Crystal & Symmetry & Theory & Result \\
\hline
Sc$_{2}$Sn & Pnma & r²SCAN & total magnetic moment 0.13 μB per formula unit \\
LaPtSb & P63/mmc & r²SCAN & magnetic moment 0.00 μB per formula unit \\